crystal & space group & method & result \\
\hline
Co6PdPtNi & Cm & PET-OMat-S (machine-learned potential) & volume of the unit cell 215.6 Å³; number of formula units Z 2 \\
Ca$_{3}$ZnO & #221 & PBEsol & volume of the unit cell 108.2 Å³; number of atoms in the cell 5 \\
27R-silicon carbide & #160 & PET-OMat-S (machine-learned potential) & volume of the unit cell (hexagonal axes, 54 atoms) 566.5 Å³ \\
ZnTe & F-43m & MS2 & volume of the unit cell (Z = 4) 222.7 Å³ \\
Nd$_{3}$NbO$_{7}$ & #20 & r2SCAN & volume of the unit cell (44 atoms) 647.2 Å³; volume per atom 14.71 Å³ \\
Zr$_{5}$Bi$_{2}$ & #15 & r2SCAN & volume of the unit cell (Z = 4) 659.1 Å³ \\
AgAl & #187 & MACE-MPA-0 (machine-learned potential) & volume of the unit cell (2 atoms) 33.75 Å³ \\
HfMoNiSi2 & I-4m2 & GAM & volume of the unit cell (10 atoms) 143.5 Å³ \\
PtSiGe & Imma & r2SCAN & volume of the unit cell (Z = 8) 408.9 Å³ \\
SrAu$_{2}$GaSi & #129 & r2SCAN & volume of the unit cell 211.7 Å³; number of atoms in the cell 10 \\
Zr4RuRh & P4/mmm & PBEsol & volume of the unit cell (Z = 1) 111.3 Å³; volume per atom 18.55 Å³ \\
Ba$_{6}$Sc$_{2}$Ga$_{4}$O$_{15}$ & #9 & r2SCAN & volume of the unit cell 1644 Å³; number of formula units Z 4; volume per atom 15.22 Å³ \\
Pb$_{7}$C$_{2}$ & #166 & r2SCAN & volume of the unit cell (hexagonal axes, 27 atoms) 698.8 Å³; volume per atom 25.88 Å³ \\
CaMgPoTe & #24 & HSEsol & volume of the unit cell (16 atoms) 629.8 Å³ \\
InGaSe$_{2}$ & #160 & PBE+D3(BJ) & volume of the unit cell (hexagonal axes) 321.7 Å³; number of formula units Z 3; volume per atom 26.81 Å³ \\
U2N3 & P-3m1 & OFR2 & volume of the unit cell (5 atoms) 66.76 Å³; volume per atom 13.35 Å³ \\
CrTa$_{4}$ZrB$_{6}$ & #10 & r2SCAN & volume of the unit cell (Z = 1) 142.8 Å³; volume per atom 11.90 Å³ \\
Ba$_{2}$HfZrO$_{6}$ & #123 & SevenNet-l3i5 (machine-learned potential) & volume of the unit cell (10 atoms) 151.3 Å³ \\
Sr$_{2}$ZrTiO$_{6}$ & #87 & PBE & volume of the unit cell (20 atoms) 266.4 Å³; volume per atom 13.32 Å³ \\
Tl2Sr2O5 & Ima2 & r2SCAN & volume of the unit cell 600.5 Å³; number of atoms in the cell 36 \\
Li$_{2}$MgSnSe$_{4}$ & #7 & r2SCAN & volume of the unit cell (Z = 2) 413.4 Å³ \\
WP & P-6m2 & PET-OMAD-S (machine-learned potential) & volume of the unit cell (2 atoms) 28.48 Å³; volume per atom 14.24 Å³ \\
Ga$_{5}$Al$_{3}$N$_{7}$P & #156 & r2SCAN & volume of the unit cell 192.1 Å³; number of atoms in the cell 16 \\
germanium oxide (GeO$_{2}$) & #87 & r2SCAN & volume of the unit cell (24 atoms) 273.7 Å³; volume per atom 11.41 Å³ \\
AuInBi & P63mc & r2SCAN & volume of the unit cell 160.4 Å³; number of atoms in the cell 6 \\
Y$_{2}$Al & #62 & r2SCAN & volume of the unit cell (12 atoms) 320.8 Å³ \\
InPa$_{2}$S$_{6}$ & #147 & r²SCAN+rVV10 & volume of the unit cell 184.0 Å³; number of atoms in the cell 9; volume per atom 20.45 Å³ \\
dicobalt silicide (Co$_{2}$Si) & #225 & PET-OMat-S (machine-learned potential) & volume of the unit cell 147.0 Å³; number of formula units Z 4 \\
Ti$_{8}$Ru$_{3}$Pd & #123 & r2SCAN & volume of the unit cell (12 atoms) 184.0 Å³ \\
La$_{3}$Sn$_{5}$ & #63 & PBE & volume of the unit cell (Z = 4) 944.0 Å³; volume per atom 29.50 Å³ \\
Al$_{3}$NP$_{2}$ & #44 & r2SCAN & volume of the unit cell 197.5 Å³; number of atoms in the cell 12 \\
InGaAl2O6 & R3 & PBE+D3(BJ) & volume of the unit cell (hexagonal axes) 295.8 Å³; number of atoms in the cell 30 \\